DFT results

Task: estimate the GGA-PBEsol result for tetragonal YRu2Ga2B (space group #123).
Answer: atomic volume 15 Å^3/atom

Task: estimate the r²SCAN result for tetragonal Zr5TaSi4 (space group #83).
Answer: volume-normalized absorption cross section of a small nanosphere in water (400–700 nm) 14 μm²/μm³ and volume-normalized absorption cross section of a small nanosphere in water (700–1350 nm) 5.5 μm²/μm³

Task: estimate the r²SCAN result for tetragonal FePtAl2 (space group #123).
Answer: Fermi-level density of states g(EF) in the presence of SOC 0.28 per eV per atom and cohesive energy including spin-orbit coupling 4.88 eV per atom

Task: estimate the r²SCAN result for orthorhombic Ba2Pd8As (space group #38).
Answer: unscreened Drude plasma frequency ħω_p 2.86 eV, minimum Drude plasma frequency over polarization directions 1.75 eV, lowest-energy plasmon 23.09 eV, quasi-static Q_LSPR (−ε1/ε2) at 633 nm 0.04, fraction of incident sunlight absorbed by an opaque specimen 44 % and visible transmittance T_vis at a film thickness of 10 nm 27 %

Task: estimate the r2SCANh result for Ca12Bi7InGe12O48 (space group R-3).
Answer: atomic volume 13 Å^3/atom

Task: estimate the r²SCAN result for La3AgZn2 (space group P4/mmm).
Answer: reflectance trough wavelength 570 nm and minimum reflectance of the dip 57 %

Q: What does r²SCAN give for tetragonal SmCuOTe (space group #129) (remark: 4f levels left out)?
A: The energy above the hull (EAH) is 30 meV/atom, the crystal density is 7.69 g/cc and the formation energy with SOC is -2.003 eV per atom.

Q: What does r2SCAN+rVV10 give for monoclinic CsDyBeSe3 (space group #11) (remark: 4f levels left out)?
A: The energy above the hull (EAH) is 38 meV/atom and the crystal density is 5.10 g/cc.

Task: estimate the r²SCAN result for triclinic Zr15N16 (space group #2).
Answer: crystal density 6.91 g/cc, energy above the lowest-energy combination of other phases 10 meV/atom, cohesive energy Ec 7.14 eV per atom and DOS(EF) 0.29 per eV per atom

Task: estimate the HSE06 result for cubic Ba (barium metal) (space group #229).
Answer: bulk modulus B0 8 GPa
As measured, it has a bulk modulus of 9.61 GPa (298 K).

Task: estimate the r²SCAN result for CaLaCrO4F3 (space group Cc).
Answer: bulk modulus B0 57 GPa

Task: estimate the r²SCAN result for tetragonal Ca2MnRh4As3 (space group #115).
Answer: Mn 3d PDOS per atom integrated over occupied states 5.6, Mn 3d-band center vs. EF (occupied states) -2.99 eV, Rh 4d PDOS per atom integrated over occupied states 8.4, Rh 4d-band center vs. EF (occupied states) -2.86 eV, As 4s PDOS per atom integrated over occupied states 1.6 and As 4s-band center vs. EF (occupied states) -12.10 eV

Q: What does HSE06 give for CsMgAgS2 (space group Cmme) (+1.5% biaxial strain in the (010) plane)?
A: The lattice constant a is 6.383 angstrom, the b lattice parameter is 14.25 angstrom, the unit cell dimension c is 6.357 angstrom, the crystal density is 3.783 g/cc, the mean distance to the closest neighbouring atom is 2.645 angstrom and the shortest S–neighbor distance in the first coordination shell is 2.380 angstrom.

Task: estimate the r²SCAN result for monoclinic MnAu6Zn2 (space group #12).
Answer: Mn 3d PDOS per atom integrated over occupied states 5.5, Mn 3d-band center vs. EF (occupied states) -3.52 eV, Au 5d PDOS per atom integrated over occupied states 9.8, Au 5d-band center vs. EF (occupied states) -4.74 eV, Zn 3d PDOS per atom integrated over occupied states 10 and Zn 3d-band center vs. EF (occupied states) -7.73 eV

Task: estimate the r2SCAN+U result for CoSbAsO6 (space group P-31c).
Answer: nearest-neighbour bond length d(As–O) 1.84 angstrom, nearest-neighbour bond length d(Sb–O) 1.98 angstrom and nearest-neighbour bond length d(Co–O) 2.16 angstrom

Q: What does r²SCAN give for tetragonal FeRh3Ga2 (space group #123)?
A: The ε1 at 633 nm is 9.6 and the imaginary dielectric function ε2(633 nm) is 19.

Q: What does r2SCAN on a learned potential's paths give for cesium vacancy migration in orthorhombic CsBF4 (cesium fluoroborate) (space group #62) (ion charge: 1, path: the easiest)?
A: The migration barrier Em is 0.50 eV.

Q: What does r2SCAN+D4 give for orthorhombic CsSc(SeO3)2 (space group #62)?
A: The enthalpy of formation is -1.9 eV per atom.

Q: What does r2SCAN+rVV10 with HSE06 band edges give for interstitial H in Sc3In3ZrSe8 (space group R-3m)?
A: The trap level Et − Ev (-/0) is 0.00 eV and the trap depth Ec − Et (-/0) is 0.29 eV.

Task: estimate the r²SCAN result for Bi2O2(SeO4) (space group Ccce).
Answer: Bi rms displacement from equilibrium along a, ⟨u_a²⟩^(1/2), at 298 K 0.093 angstrom, rms displacement u_rms of Bi along [010] at T = 298 K 0.082 angstrom, √⟨u_c²⟩ of Bi at 298 K 0.093 angstrom, Se rms displacement from equilibrium along a, ⟨u_a²⟩^(1/2), at 298 K 0.085 angstrom, rms displacement u_rms of Se along [010] at T = 298 K 0.065 angstrom and √⟨u_c²⟩ of Se at 298 K 0.083 angstrom

Task: estimate the r²SCAN result for monoclinic Cs2Rb2TlBr5 (space group #5).
Answer: vt (polycrystal) 1.220 km s⁻¹ and elastic Debye temperature θD 115.3 K

Q: What does HSE06 give for an iron-on-germanium substitution in monoclinic BaGeSiS4 (space group #11) (remark: further charges may be stable)?
A: The trap level Et − Ev (0/+) is 0.55 eV, the trap depth Ec − Et (0/+) is 2.85 eV, the trap level Et − Ev (-/0) is 2.96 eV and the trap depth Ec − Et (-/0) is 0.44 eV.

Q: What does r²SCAN give for cubic CuInBi (space group #216)?
A: The volume-normalized absorption cross section of a small nanosphere in water (400–700 nm) is 16 μm²/μm³ and the volume-normalized absorption cross section of a small nanosphere in water (700–1350 nm) is 2.6 μm²/μm³.

Task: estimate the r²SCAN result for tetragonal CaCuAl6 (space group #123) (remark: metallic, and in good metals electrons carry most of the heat).
Answer: κel at 300 K from the Wiedemann–Franz relation 62 W/m·K, ratio of bulk modulus to shear modulus 1.50, longitudinal sound velocity 6.99 km s⁻¹, S-wave velocity VS 4.16 km s⁻¹, vm 4.60 km s⁻¹, Debye temperature (ΘD) 516 K and minimum phonon thermal conductivity 1.2 W/m·K